sodium yttrium fluoride (NaYF4) [P3]; PET-MAD, by thermodynamic integration; melting temperature from a universal interatomic potential: 1039 K; heat of fusion by a universal potential: 58.8 kJ/mol; ΔV/V on melting (uMLIP): 16.6 %